Calculated properties

HfIrGa2 (Cmcm); r2SCAN meta-GGA; maximum ρλ over the transport axes 25.4 ×10⁻¹⁶ Ω m²
GdAsO3(100) surface (No. 14); r2SCAN meta-GGA; E_vac − E_VBM 5.77 eV
spinel Ge3N4, germanium vacancy (V_Ge), Wyckoff position 16d at (0.5, 0.5, 0.5); HSE06 hybrid DFT; (+4/+3) level relative to the valence band maximum 0.47 eV; (+4/+3) level's depth below the conduction band minimum 2.97 eV; (+3/+2) level relative to the valence band maximum 0.91 eV; (+3/+2) level's depth below the conduction band minimum 2.53 eV; (+2/+1) level relative to the valence band maximum 1.10 eV; (+2/+1) level's depth below the conduction band minimum 2.34 eV
Zr5Zn (P-62m), +1.5% shear strain between [1-100] and [11-20]; MACE-MPA-0 (machine-learned potential); strain-induced change in total energy 0.366 meV atom⁻¹; tangential stress 0.350 GPa
Zr2Ir3Ge (No. 166); r2SCAN meta-GGA; imaginary dielectric function ε2 (interband only) at 0.5 eV 56; imaginary dielectric function ε2 (interband only) at 0.75 eV 46; imaginary dielectric function ε2 (interband only) at 1 eV 41; imaginary dielectric function ε2 (interband only) at 1.25 eV 34; imaginary dielectric function ε2 (interband only) at 1.5 eV 29; imaginary dielectric function ε2 (interband only) at 2 eV 21
CoPdB2 (Amm2); DFT (PBEsol); E_form -0.16 eV per atom
Cs2PuCl6 (P-3m1); r2SCAN+U; opposite-spin valence band edge below the VBM 0.42 eV; E_CBM(opposite spin) − E_CBM 1.07 eV
Ca3EuCl4F4 (No. 99); r2SCAN meta-GGA; Js 0.38 T
HfZr2O(210) surface (No. 52); r2SCAN meta-GGA; molecular N2 adsorption energy (DFT, r2SCAN) -3.73 eV
MgCd3O4 (No. 47), vanadium dopant on a magnesium site; r2SCAN with HSE06 band edges (remark: further charges may be stable; Its formation energy is below zero at every Fermi level, so either the crystal takes up this defect in bulk, or a competing phase that would limit it isn't listed); zero-phonon line (ZPL) for hole capture at q = +2 0.84 eV; relaxation energy for hole capture in charge state +2 0.67 eV; mean phonon energy Eph for capture of a hole by the +2 charge state 53 meV; lower-bound estimate of the Huang–Rhys parameter S for hole trapping in charge state +2 12.5; classical activation energy for non-radiative capture of a hole by the defect with charge +2 0.01 eV
KNaSr2Cl6 (No. 146), uniaxially strained by +0.75% along [11-20]; HSE06 hybrid DFT; electron effective mass 0.44 m_e
Y4Ga3Sn (No. 25); r2SCAN meta-GGA; mean Bader basin volume V_Bader of Y 18.1 Å^3; mean Bader basin volume V_Bader of Ga 30.2 Å^3; mean Bader basin volume V_Bader of Sn 35.5 Å^3
ZrGa2 (No. 191); r2SCAN meta-GGA; density 7.220 g/cm3; mean NN distance 2.570 Å; a-axis length 4.088 Å; lattice parameter c 3.666 Å; average Ga-site bond length (3 nearest neighbors) 2.360 Å
Ca3GeO5 (No. 140); DFT (PBEsol); lowest zone-center optical phonon frequency (negative if imaginary) -146.3 cm-1
Zn2GeSiN4 (No. 4), electrons in the conduction band; r2SCAN + spin-orbit coupling; maximum PF/τ at room temperature 2.1 ×10¹⁰ W/(m K² s); maximum PF/τ at 600 K 5.9 ×10¹⁰ W/(m K² s); maximum PF/τ at 900 K 10 ×10¹⁰ W/(m K² s)
ZnSe(110) contacted by ZrN(100); r2SCAN+rVV10 with HSE06 band edges (remark: this method failed a lab check: a barrier's change between two metals on one substrate); electron barrier height 0.55 eV; hole barrier height 1.79 eV
C13H14O7 (No. 15); HSE06 hybrid DFT; calculated bandgap energy 3.39 eV
β-CuCNS (No. 160), uniaxially strained by +0.8% along [11-20]; MACE-MPA-0 (machine-learned potential); strain-induced change in total energy 0.085 meV atom⁻¹; stress along the uniaxial loading direction (positive for tension) 0.190 GPa
amorphous Fe56B16Ta16Si12; r2SCAN meta-GGA (remark: a learned potential made the glass; this method failed its lab check); vibrational contribution to the thermal conductivity at room temperature 0.61 W m-1 K-1
Ti2TaMn3Ge3 (Amm2), double counting: fixed, bands: r2scan, kelvin: 600; r2SCAN+DMFT at 600 K with a fixed double counting; DMFT magnetic-ion character of the band-edge states (lesser of the two edge values, 0 if there is no gap or a broad band defines it) 0.00 %
BaAl(BO3)F2 (No. 190), silicon dopant on an aluminum site (Si_Al); HSE06 hybrid DFT; (+1/−1) level relative to the valence band maximum 6.42 eV; (+1/−1) level's depth below the conduction band minimum 1.89 eV
Rh5Ge3, film, in (100) orientation,, thickness ~14 Å, Pd replacing the outermost Rh atoms; HSE06 hybrid DFT; calculated bandgap energy 0.00 eV
Cs2RbAlAs2 (No. 72); r2SCAN+rVV10; electron effective mass 0.22 m_e
AgInSnTe4 (No. 82), evaluated at temperature T = 600 K; r2SCAN+rVV10; Λ_median of heat-carrying phonons 22 nm; median vg (heat carriers) 1.4 km s⁻¹; median heat-carrier lifetime 14 ps